Pt2NaS3 (P63mc)
functional: optB86b-vdW
total magnetic moment: 0.00 μB per formula unit

Mg3Lu4O9 (R32)
functional: r²SCAN
total magnetic moment: 0.00 μB per formula unit

Pd8Au2Ge (P4/mmm)
functional: r²SCAN
remark: the magnetic order is undecided
total magnetic moment: 0.50 μB per formula unit

ScFeF5 (C2/c)
functional: r2SCAN+U
total magnetic moment: 0.00 μB per formula unit